formula & space group & case & theory & remark & result \\
\hline
La3Ir2In4 & P-6 & - & r2SCAN & - & shear modulus 31.0 GPa; Young's modulus 82.5 GPa; Poisson ratio 0.33; density 9.31 g/cm³; hydrostatic bulk modulus 81.0 GPa; universal anisotropy index 0.70 \\
NiAuBi₃ & P2₁/m, monoclinic & +6.75% shear strain between [010] and [001] & r2SCAN & - & calculated band gap 0.0 eV \\
Sc₄In₂CN & P-3m1, trigonal & - & r2SCAN & - & reflectance (450 nm) 41 %; reflectance (550 nm) 47 %; reflectance (633 nm) 53 %; reflectance (650 nm) 53 % \\
TiCuAg & P6/mmm, hexagonal & - & LDA & - & density of states within about 0.4 eV of the Fermi level 0.758 states/eV per atom \\
Zn₂TeSe & P3m1, trigonal & Te_{Zn} center, site 1b at 1/3 2/3 0.47 & r2SCAN+rVV10 with HSE06 band edges & - & transition level above valence band (+2/+1) 0.16 eV; transition level below conduction band (+2/+1) 1.34 eV; transition level above valence band (+1/0) 0.58 eV; transition level below conduction band (+1/0) 0.92 eV; transition level above valence band (0/-1) 1.00 eV; transition level below conduction band (0/-1) 0.50 eV \\
LiRuO₂ & Pnnm, orthorhombic & - & r2SCAN & - & electrons per atom (filled shells, Ru 4d) 6.4; band centre from the Fermi level (filled shells, Ru 4d) -3.08 eV; electrons per atom (filled shells, O 2p) 5.0; band centre from the Fermi level (filled shells, O 2p) -5.38 eV \\
K₂Hg(SeO₃)₂ & R-3m, rhombohedral & - & r2SCAN & - & calculated band gap 2.6 eV \\
Ni₂CrTe₃ & P2₁/m, monoclinic & - & r2SCAN+rVV10 & - & volume 22 Å³/atom \\
trinickel boride (010) grown on beryllium telluride (110) & - & - & r2SCAN+rVV10 & this method failed a lab check: work of separation & work of separation 2.28 J/m² \\
(001)-oriented Cu₂InSn surface & Pmmn, orthorhombic & 14.3 Å film & r2SCAN+D3(BJ) & - & work function 4.0 eV \\
ZrPt₃Se₆Te₂ & P3m1, trigonal & - & rev-vdW-DF2 & - & volume 23 Å³/atom \\
Pb₂ScSbO₆ (lead scandium antimonate) & C2/c, monoclinic & - & r2SCAN shifted to the HSE06 gap with spin–orbit coupling & - & refractive index at 589 nm (along b) 2.41; refractive index at 589 nm (at 33° from c) 2.42; refractive index at 589 nm (at 53° from a) 2.43 \\